Calculated properties

Formula  Space group  Method  Result
Zr5C4N  R-3m, No. 166  DFT-r2SCAN  unit cell volume (hexagonal axes, Z = 3) 387.0 Å³; volume per atom 12.90 Å³
mercury magnesium telluride HgMgTe2  P3m1, No. 156  DFT (LDA)  unit cell volume 131.0 Å³; number of formula units Z 1; volume per atom 32.76 Å³
protactinium zirconium sulfide PaZr4S8  R-3m, No. 166  DFT-r2SCAN  unit cell volume (hexagonal axes) 869.3 Å³; number of atoms in the cell 39
Zn2TiTe4  I-4  r2SCAN+rVV10  unit cell volume 428.0 Å³; number of atoms in the cell 14
LaAlGe  I41md  PET-MAD-S 1.6 (machine-learned potential)  unit cell volume 284.9 Å³; number of formula units Z 4
KInP  P-1  DFT-r2SCAN  unit cell volume 175.0 Å³; number of atoms in the cell 6
Mg2PtZn intermetallic  P4/mmm, No. 123  DFT-PBEsol  unit cell volume 64.86 Å³; number of formula units Z 1
HgSO4  C2, No. 5  r2SCANh  unit cell volume 186.4 Å³; number of atoms in the cell 12
MgIr2Sn2 intermetallic  P-3m1, No. 164  HSE12s  unit cell volume 92.54 Å³; number of atoms in the cell 5
Mg3HfZr2Ni3 intermetallic  Amm2, No. 38  DFT-HSE06  unit cell volume (Z = 2) 307.8 Å³; volume per atom 17.10 Å³
iron nickel silicide FeNi3Si4  R3, No. 146  DFT-PBEsol  unit cell volume (hexagonal axes) 262.0 Å³; number of formula units Z 3
Na2BrCl  P4/mmm, No. 123  PET-OMAD-S (machine-learned potential)  unit cell volume 96.76 Å³; number of formula units Z 1
Ga2Al2BAs5  R3m, No. 160  DFT-HSE06  unit cell volume (hexagonal axes, Z = 3) 632.7 Å³; volume per atom 21.09 Å³
CdMg2O3  P3m1  DFT-PBEsol  unit cell volume (6 atoms) 79.45 Å³; volume per atom 13.24 Å³
Zr3Se4TeS  Cm, No. 8  optB88-vdW  unit cell volume (Z = 2) 475.3 Å³; volume per atom 26.41 Å³
strontium calcium vanadium fluoride SrCaVF6  P-31c, No. 163  r2SCAN+U  unit cell volume 284.6 Å³; number of formula units Z 2; volume per atom 15.81 Å³
tin molybdenum sulfide SnMoS4  Cm, No. 8  r2SCAN+D3(BJ)  unit cell volume 245.2 Å³; number of atoms in the cell 12
yttrium aluminum germanide Y5AlGe2  Cmcm, No. 63  DFT-r2SCAN  unit cell volume 833.0 Å³; number of formula units Z 4; volume per atom 26.03 Å³
sodium zinc antimonide NaZn4Sb3  P-6m2, No. 187  DFT-r2SCAN  unit cell volume 201.0 Å³; number of formula units Z 1; volume per atom 25.12 Å³
Cs4K2SbP  P-6m2, No. 187  DFT-r2SCAN  unit cell volume (8 atoms) 373.5 Å³
SrMg2BiSb  Cmcm  DFT-HSE06  unit cell volume 602.9 Å³; number of atoms in the cell 20
Ba4Mn3O10  Cmce  r2SCAN+U  unit cell volume (Z = 4) 955.4 Å³; volume per atom 14.05 Å³
Al2Cu  Immm  PET-OMAD-S (machine-learned potential)  unit cell volume (Z = 2) 85.13 Å³
In2AlAs2Sb  P3m1, No. 156  DFT-PBEsol  unit cell volume (Z = 1) 170.4 Å³